Simulation summary

Compound	Symmetry	Case	Method	Mean density of states in a window of roughly ±0.2 eV centred on E_F [states/eV per atom]
Zr2Ni2In	Cmmm	(110) surface, 15.0 Å film	r²SCAN+rVV10	0.770